compound  symmetry  theory  remark  result
chondrodite (Mg₅Si₂O₈F₂)  -  r2SCAN meta-GGA  -  pressure dependence ∂ν_i/∂P of the highest-frequency vibration 5.4 cm-1/GPa; Grüneisen parameter γ_i of the highest-wavenumber mode 0.68; minimum mode Grüneisen parameter γ_min (ω ≥ 50 cm-1) 0.01; elastic bulk modulus 124 GPa
tetragonal TiFeCo₂  P4/mmm  r2SCAN meta-GGA  -  V_zz at the Ti nucleus 0.17 ×10²¹ V/m²; Ti quadrupolar asymmetry parameter η_Q 0.00; magnitude of the Ti quadrupole coupling constant 1.04 MHz; highest pure quadrupole resonance frequency of titanium 0.222 MHz; V_zz at the Fe nucleus -0.24 ×10²¹ V/m²; Fe quadrupolar asymmetry parameter η_Q 0.00
ZnO(0001) covered by MgRh  -  r²SCAN with HSE06 band edges  this method failed its lab check  Φ_Bn 0.15 eV; Φ_Bp 2.35 eV
triclinic Cu₃Ag  P1̄  r2SCAN meta-GGA  -  avg. Bader vol. (Cu) 12.0 Å3; avg. Bader vol. (Ag) 15.7 Å3